We ran r2SCAN+rVV10 on KYS<sub>2</sub> in R-3m, no. 166 and found that its in-plane electron effective mass m*<sub>ab</sub> is 0.52 mₑ and its electron m* (∥ c) is 0.73 mₑ.

We ran r2SCAN meta-GGA on ZnMnGa<sub>4</sub>S<sub>8</sub> in C2, no. 5 and found that its m<sub>e</sub>* at 7° from c is 0.34 mₑ, its electron effective mass at 7° from the normal to the bc plane is 0.39 mₑ and its electron effective mass along b is 0.44 mₑ.

When Sm<sub>3</sub>GaO<sub>6</sub> in Cmc2<sub>1</sub>, no. 36 is calculated with r2SCAN meta-GGA, the effective electron mass in the a direction is 0.47 mₑ, the electron m* (∥ c) is 0.49 mₑ and the electron effective mass along b is 0.50 mₑ.

We ran r2SCAN+rVV10 on C<sub>12</sub>H<sub>8</sub>CuN<sub>4</sub>O<sub>2</sub> in P-1, no. 2 and found that its effective mass of electrons at an angle of 9° to [011] is 16 mₑ.

We ran r2SCAN+rVV10 on Tl<sub>2</sub>Pu<sub>2</sub>HfSe<sub>6</sub> in C2/m, no. 12 and found that its effective mass m<sub>n</sub>* for electrons 15° away from the a axis is 5.2 mₑ, its electron effective mass along b is 5.5 mₑ and its effective mass of electrons at an angle of 15° to the normal of the ab plane is 20 mₑ.

When NaTlP<sub>2</sub>O<sub>6</sub> in C2/c, no. 15 is calculated with r2SCAN meta-GGA, the effective mass of electrons at an angle of 27° to the normal of the ab plane is 0.59 mₑ, the effective mass of electrons at an angle of 4° to [10−1] is 0.64 mₑ and the electron effective mass along b is 0.73 mₑ.

We ran r2SCAN+rVV10 on CoS<sub>6</sub>F<sub>2</sub> in P-1, no. 2 and found that its effective electron mass along a direction 20° from [010] is 8.4 mₑ and its effective mass of electrons at an angle of 10° to the normal of the ab plane is 37 mₑ.

We ran r2SCAN+rVV10 on C<sub>7</sub>H<sub>7</sub>NO<sub>5</sub> in P2<sub>1</sub>/c, no. 14 and found that its effective electron mass in the a direction is 2.2 mₑ and its electron effective mass along b is 2.7 mₑ.

We ran r2SCAN+rVV10 on BiPS<sub>4</sub> in P2<sub>1</sub>/c, no. 14 and found that its m<sub>e</sub>* at 9° from c is 0.48 mₑ, its electron effective mass along b is 0.72 mₑ and its electron effective mass at 9° from the normal to the bc plane is 4.7 mₑ.

We ran r2SCAN meta-GGA on BaGeTeO<sub>6</sub> in P-31c, no. 163 and found that its in-plane electron effective mass m*<sub>ab</sub> is 0.45 mₑ and its electron m* (∥ c) is 0.71 mₑ.

When C20H14SSe in P-1 is calculated with r2SCAN+rVV10, the effective mass m<sub>n</sub>* for electrons 2° away from the a axis is 9.6 mₑ and the effective mass of electrons at an angle of 16° to the normal of the ab plane is 35 mₑ.

When AlVO<sub>4</sub> in C2/m, no. 12 is calculated with r2SCAN meta-GGA, the electron effective mass along b is 1.5 mₑ, the electron effective mass at 11° from the normal to the bc plane is 20 mₑ and the m<sub>e</sub>* at 11° from c is 45 mₑ.

We ran r2SCAN meta-GGA on Zr3TiO8 in I-42m and found that its in-plane electron effective mass m*<sub>ab</sub> is 2.1 mₑ.

When Fr<sub>4</sub>K<sub>2</sub>BiSb in P-6m2, no. 187 is calculated with r2SCAN+rVV10, the in-plane electron effective mass m*<sub>ab</sub> is 0.14 mₑ and the electron m* (∥ c) is 0.10 mₑ.

We ran r2SCAN+rVV10 on C<sub>12</sub>H<sub>6</sub>O<sub>2</sub>S<sub>2</sub> in P2<sub>1</sub>/c, no. 14 and found that its m<sub>e</sub>* at 2° from c is 7.6 mₑ, its electron effective mass along b is 10 mₑ and its electron effective mass at 2° from the normal to the bc plane is 29 mₑ.

When C<sub>10</sub>H<sub>12</sub>N<sub>2</sub>O<sub>5</sub> in P2<sub>1</sub>, no. 4 is calculated with r2SCAN+rVV10, the effective mass m<sub>n</sub>* for electrons 2° away from the a axis is 4.1 mₑ, the electron effective mass along b is 4.6 mₑ and the effective mass of electrons at an angle of 2° to the normal of the ab plane is 39 mₑ.

We ran r2SCAN meta-GGA on Ba<sub>3</sub>CdRuO<sub>6</sub> in R-3c, no. 167 and found that its in-plane electron effective mass m*<sub>ab</sub> is 3.4 mₑ and its electron m* (∥ c) is 1.1 mₑ.

When Rb11O5Br in C2/m is calculated with r2SCAN+rVV10, the effective mass of electrons at an angle of 12° to the normal of the ab plane is 0.36 mₑ, the electron effective mass along b is 0.46 mₑ and the effective mass m<sub>n</sub>* for electrons 12° away from the a axis is 0.60 mₑ.

We ran r2SCAN meta-GGA on La<sub>6</sub>NiGe<sub>2</sub>S<sub>14</sub> in P3, no. 143 and found that its in-plane electron effective mass m*<sub>ab</sub> is 14 mₑ and its electron m* (∥ c) is 4.5 mₑ.

We ran r2SCAN+U on Ca<sub>2</sub>CrTiO<sub>6</sub> in P2<sub>1</sub>/c, no. 14 and found that its m<sub>e</sub>* at 4° from c is 7.3 mₑ, its electron effective mass along b is 16 mₑ and its electron effective mass at 4° from the normal to the bc plane is 32 mₑ.

We ran r2SCAN+rVV10 on Rb<sub>2</sub>CaEuBi<sub>2</sub> in P-4m2, no. 115 and found that its in-plane electron effective mass m*<sub>ab</sub> is 0.27 mₑ and its electron m* (∥ c) is 0.39 mₑ.

We ran r2SCAN meta-GGA on MnCr<sub>2</sub>Se<sub>4</sub> in C2/m, no. 12 and found that its effective mass of electrons at an angle of 18° to the normal of the ab plane is 1.9 mₑ, its electron effective mass along b is 2.0 mₑ and its effective mass m<sub>n</sub>* for electrons 18° away from the a axis is 2.3 mₑ.

We ran r2SCAN meta-GGA on TlPm(SeO<sub>4</sub>)<sub>2</sub> in C2/m, no. 12 and found that its electron effective mass along b is 0.57 mₑ, its effective mass of electrons at an angle of 20° to [10−1] is 0.86 mₑ and its effective mass of electrons at an angle of 22° to the normal of the ab plane is 1.6 mₑ.

When Rb<sub>2</sub>AgAsS<sub>4</sub> in P-1, no. 2 is calculated with r2SCAN+rVV10, the effective electron mass along a direction 6° from [010] is 0.41 mₑ, the effective mass m<sub>n</sub>* for electrons 19° away from the a axis is 0.79 mₑ and the effective mass of electrons at an angle of 6° to the normal of the ab plane is 1.2 mₑ.

We ran r2SCAN meta-GGA on CuSeO<sub>4</sub> in P2<sub>1</sub>/m, no. 11 and found that its effective electron mass in the a direction is 5.5 mₑ, its electron effective mass along b is 12 mₑ and its electron effective mass perpendicular to the ab plane is 13 mₑ.

We ran r2SCAN+rVV10 on RbNa<sub>2</sub>Bi in Pmmn, no. 59 and found that its effective electron mass in the a direction is 0.068 mₑ, its electron m* (∥ c) is 0.087 mₑ and its electron effective mass along b is 0.11 mₑ.

When BaLa<sub>2</sub>NiO<sub>5</sub> in Immm, no. 71 is calculated with r2SCAN+U, the electron m* (∥ c) is 0.60 mₑ, the electron effective mass along b is 0.95 mₑ and the effective electron mass in the a direction is 2.0 mₑ.

We ran r2SCAN+rVV10 on RaAc<sub>2</sub>MnS<sub>5</sub> in I4/mcm, no. 140 and found that its in-plane electron effective mass m*<sub>ab</sub> is 0.47 mₑ and its electron m* (∥ c) is 0.88 mₑ.

When Y<sub>2</sub>O<sub>2</sub>Se in P6<sub>3</sub>/mmc, no. 194 is calculated with r2SCAN meta-GGA, the in-plane electron effective mass m*<sub>ab</sub> is 0.59 mₑ and the electron m* (∥ c) is 0.83 mₑ.

We ran r2SCAN+rVV10 on C<sub>44</sub>H<sub>24</sub>N<sub>4</sub> in P-1, no. 2 and found that its effective mass m<sub>n</sub>* for electrons 17° away from the a axis is 1.7 mₑ and its effective mass of electrons at an angle of 15° to [110] is 2.4 mₑ.

We ran r2SCAN meta-GGA on Mg<sub>2</sub>ScO<sub>2</sub>(PO<sub>4</sub>) in C2/c, no. 15 and found that its m<sub>e</sub>* at 2° from c is 12 mₑ and its electron effective mass along b is 41 mₑ.

We ran r2SCAN+rVV10 on Ca<sub>2</sub>HgCl<sub>6</sub> in C2/m, no. 12 and found that its electron effective mass along b is 0.51 mₑ, its effective mass m<sub>n</sub>* for electrons 8° away from the a axis is 0.65 mₑ and its effective mass of electrons at an angle of 8° to the normal of the ab plane is 0.75 mₑ.